{"formula": "wurtz-stannite GaCd2AgS4", "xc": "the study of doping limits (r2SCAN, against HSE06's band edges)", "p-type doping limit relative to the valence band maximum [eV]": 0.70, "n-type doping limit below the conduction band minimum [eV]": 0.25}
{"formula": "K2C2O4", "sg": "Pbam", "xc": "the study of doping limits (r2SCAN+rVV10, against HSE06's band edges)", "p-type doping limit relative to the valence band maximum [eV]": 1.14}
{"formula": "TaAuAgLiO4", "sg": "P2/c", "xc": "the study of doping limits (r2SCAN, against HSE06's band edges)", "p-type doping limit relative to the valence band maximum [eV]": -0.59, "n-type doping limit below the conduction band minimum [eV]": 1.03}
{"formula": "HgZn3Se2S2", "sg": "C2", "xc": "the study of doping limits (r2SCAN, against HSE06's band edges)", "p-type doping limit relative to the valence band maximum [eV]": -0.18, "n-type doping limit below the conduction band minimum [eV]": 0.03}
{"formula": "GaPrBa2S5", "sg": "Ima2", "xc": "the study of doping limits (r2SCAN, against HSE06's band edges)", "p-type doping limit relative to the valence band maximum [eV]": 0.86, "n-type doping limit below the conduction band minimum [eV]": 1.03}
{"formula": "MgZn2O3", "sg": "Cmc21", "xc": "the study of doping limits (r2SCAN, against HSE06's band edges)", "p-type doping limit relative to the valence band maximum [eV]": 0.14, "n-type doping limit below the conduction band minimum [eV]": -1.28}
{"formula": "Ba3CuScZrO7", "sg": "P4/nmm", "xc": "the study of doping limits (r2SCAN, against HSE06's band edges)", "p-type doping limit relative to the valence band maximum [eV]": 1.10, "n-type doping limit below the conduction band minimum [eV]": 1.76}